Computed values

InVCl4 [C2/c] by HSE06 → sizes of the largest moments within atomic spheres (V) 1.75 μB
TlRbP [C2/m] by HSE06 → computed band gap 0.2 eV
VReO4 [C2/m] by r²SCAN+DMFT at 600 K with no U on the anions, paramagnetic, from the conductivity under 0.5 eV → plasma energy of the conductivity under 0.5 eV by DMFT 3.16 eV
MoCo2Pt, (100) film, about 7 Å thick, with Ni for the outermost Co by LDA (remark: doubtful) → work function 5.0 eV
RuCr3Zr2 [Cmcm] by r2SCAN → mean field temperature 1820 K, Curie Weiss temperature -1480 K, magnon bandwidth 627 meV
CdRbCl3 [Pnma], small electron polaron by r²SCAN+rVV10 → trapping energy 0.42 eV, level below conduction band 1.85 eV, distortion energy 1.43 eV, hopping barrier 0.42 eV
LaFe2Si [R-3m] by r2SCAN → largest spin moment within a sphere 2.12 μB
Al2In5Zr4 [P2/m] by r2SCAN → states at the Fermi level per eV per atom of its element (Zr 4d) 1.00, states at the Fermi level per eV per atom of its element (In 5s) 0.022, states at the Fermi level per eV per atom of its element (In 5p) 0.18, states at the Fermi level per eV per atom of its element (Al 3p) 0.17
SnBi2S4 [Pnma] by r²SCAN+rVV10 → mean Bader basin volume (Bi) 22.3 Å³, mean Bader basin volume (Sn) 22.7 Å³, mean Bader basin volume (S) 26.5 Å³
Ti2Be3Ga [R-3m] by r2SCAN → shear modulus 120 GPa, Young's modulus 276 GPa
Cs2GeO3 (12-30) surface [P63] by PBEsol → surface energy 0.2 J/m²
Pt2FrSe3 [R-3m] by r²SCAN+rVV10 → electron mass (in the ab plane) 0.34 m_e, electron mass (along c) 0.89 m_e